[r²SCAN+rVV10] monoclinic K2PaPo3 [C2/m, no. 12]: Pa spin moment magnitude (with SOC) = 1.04 μ_B